Calculated properties

SnRb₂H₅F in I4mm, #107 was studied in GGA-PBEsol, where its bulk modulus equals 15 GPa.
Within r2SCAN+rVV10, SnHg₂SiAs₄ in I4̄, #82 is found to have an elongation of the equilibrium shape of 1.05, a flatness of the equilibrium shape of 1, a share of the equilibrium shape on its main form of face of 25 %, a mean surface energy of the equilibrium shape of 0.653 J/m², a formation energy of a 5 nm particle of 0.096 eV per atom and a sphericity of the equilibrium shape of 0.97.
Holes in sulvanite (VCu₃S₄) was studied in HSE06 + spin-orbit coupling, where its Seebeck coefficient at 300 K (doping 1e+18 per cm³) equals 579 μV/K, its Seebeck coefficient at 300 K (doping 1e+19 per cm³) equals 384 μV/K, its Seebeck coefficient at 300 K (doping 1e+20 per cm³) equals 204 μV/K and its Seebeck coefficient at 300 K (doping 1e+21 per cm³) equals 72 μV/K.
Er₂HoCs₃S₆ in C2/m, #12 was studied in r2SCAN+rVV10, where its hole mass (along a) equals 0.68 m_e, its hole mass (along b) equals 0.68 m_e and its hole mass (normal to the ab plane) equals 5.0 m_e.
Within GGA-PBEsol, Na2YSbTe4 in P2/m is found to have a lowest optical phonon at the zone centre (negative if imaginary) of 38.98 cm⁻¹.
Within HSE, AlMg₂SbO₆ in R3, #146 is found to have a theoretical least direct gap of 5.31 eV, a theoretical band gap with spin-orbit coupling of 5.19 eV and a theoretical least direct gap with spin-orbit coupling of 5.30 eV.
Within r²SCAN, defect chalcopyrite Ga₂MgSe₄ is found to have a lowest optical phonon at the zone centre (negative if imaginary) of 81.00 cm⁻¹, a mean lattice thermal conductivity at 300 K of 6.967 W/(m K), a lattice thermal conductivity across the c axis at 300 K of 5.984 W/(m K), a lattice thermal conductivity along the c axis at 300 K of 8.932 W/(m K) and a mean lattice thermal conductivity at 300 K with a single isotope of each element of 7.173 W/(m K).
CoAs2O4 in P42/m (at 300 K) was studied in r2SCAN+U, where its lattice thermal conductivity equals 5.4 W/(m K), its isotopically pure lattice thermal conductivity equals 5.4 W/(m K), its lattice thermal conductivity in 100 nm grains equals 3.6 W/(m K), its lattice thermal diffusivity equals 2.4 mm²/s, its isochoric heat capacity equals 2.28 MJ/(m³ K) and its heat capacity weighted anharmonic linewidth percent of frequency equals 1.8.
GaNbZr in I4/mmm, #139 was studied in LDA, where its density of states within about 0.2 eV of the Fermi level equals 0.848 states/eV per atom.
Within r2SCAN+rVV10, CsAsSe₂ in Pbca, #61 is found to have a nearest neighbours (As–Se) of 2.32 Å and a nearest neighbours (Cs–Se) of 3.70 Å.
ordered AlAs₀.₂₅P₀.₇₅ in Amm2, #38 was studied in GFN1-xTB (tight binding), where its lowest optical phonon at the zone centre (negative if imaginary) equals 68.91 cm⁻¹.
a-Ga₂₁.₂In₁₅.₉Zn₃.₇O₅₉.₃ was studied in r2SCAN+rVV10 (remark: a learned potential made the glass), where its density equals 6.003 g/cm³, its Young's modulus equals 108.890 GPa, its mean coordination of the cations equals 5.004, its mean bond length equals 2.018 Å and its formation energy equals -1.877 eV/atom.
W₂AlNaO₈ in C2/c, #15 was studied in r²SCAN, where its elastic constant (C46) equals -10.5 GPa.
C₂H₁₀Ga₂Ge₄N₂O₁₂ in P1̄, #2 was studied in r2SCAN+rVV10, where its shear modulus equals 23.8 GPa, its Young's modulus equals 60.8 GPa, its Poisson ratio equals 0.28, its density equals 3.51 g/cm³, its hydrostatic bulk modulus equals 38.5 GPa and its universal anisotropy index equals 2.4.
Ba2Ag4InGe3 in P-4m2 was studied in MS-B86bl, where its volume equals 23.8 Å³ per atom.
Within r2SCAN+rVV10, a film of Pt(110) on Li₂S(111) is found to have a shortest distance across of 2.40 Å and an interface dipole of 2.77 eV.
C₁₂H₁₀O₄PbS₂ in C2/c, #15 was studied in r2SCAN+rVV10, where its field gradient Vzz (Pb) equals 23.1 ×10²¹ V/m², its field gradient's asymmetry (Pb) equals 0.15, its field gradient Vzz (S) equals 16.0 ×10²¹ V/m², its field gradient's asymmetry (S) equals 0.56, its quadrupole coupling size (S) equals 26.8 MHz and its highest NQR line (S) equals 14.1 MHz.
SrGaBi2 in P4/mmm was studied in r2SCAN+rVV10 (remark: metallic, and in good metals electrons carry most of the heat), where its bulk over shear modulus equals 2.15, its longitudinal sound speed equals 2.92 km/s, its transverse sound speed equals 1.56 km/s, its mean sound speed equals 1.74 km/s, its Debye temperature equals 169 K and its minimum lattice thermal conductivity equals 0.36 W/(m K).
Within r2SCAN+U shifted to the HSE06 gap, CeTlNa₂Br₆ in R3, #146 is found to have a refractive index at 589 nm (across c) of 1.74 and a refractive index at 589 nm (along c) of 1.72.
Within r2SCAN+D3(BJ), TaSe₂ in R3̄m, #166 (remark: without LO-TO splitting) is found to have a top optical phonon of 268 cm⁻¹.
C on O's site next to interstitial Cu in alpha-Al2O3 in R-3c was studied in HSE (remark: C_O–Cu_i(+4) may not be converged; the host may rearrange around C_O–Cu_i(+3); a level of C_O–Cu_i may be missing), where its transition level above valence band (+4/+3) equals 2.15 eV and its transition level below conduction band (+4/+3) equals 5.96 eV.
Within r²SCAN, TaAcO₄ in I4₁/a, #88 is found to have a shear modulus of 32 GPa and a Young's modulus of 88 GPa.
SnFeSr₂O₆ in P4/mmm, #123 was studied in r2SCAN+U, where its states at Fermi level with spin-orbit coupling equals 0.07 per eV per atom.
Within r²SCAN, InLiCs₂F₆ in P3̄m1, #164 (+0.75% [112̄0]/[0001] shear strain) (remark: without LO-TO splitting) is found to have a top optical phonon of 520 cm⁻¹.